1. layered hexagonal MoMgN$_{2}$, at a pressure of 12 GPa: DFT (PBEsol) min. optical phonon freq. at Γ (imag. as negative) 133.9 1/cm, lattice thermal conductivity at room temperature, averaged over x, y and z 73.18 W m-1 K-1, lattice thermal conductivity perpendicular to the c axis at room temperature 89.94 W m-1 K-1, lattice contribution to the c-axis thermal conductivity at room temperature 39.65 W m-1 K-1, mean κ$_{lat}$ of the monoisotopic crystal at room temperature 95.53 W m-1 K-1
2. rock-salt sodium bromide (space group Fm-3m), uniaxial strain ∥ [001]: -1%: DFT (PBEsol) min. optical phonon freq. at Γ (imag. as negative) 135.4 1/cm
3. TaW$_{2}$C$_{3}$ (space group P-6m2): SevenNet-0 (machine-learned potential) min. optical phonon freq. at Γ (imag. as negative) 73.13 1/cm
4. RuNiAl2 (space group P4/mmm), on the lattice of RuNiSi2: DFT (PBEsol) min. optical phonon freq. at Γ (imag. as negative) 191.3 1/cm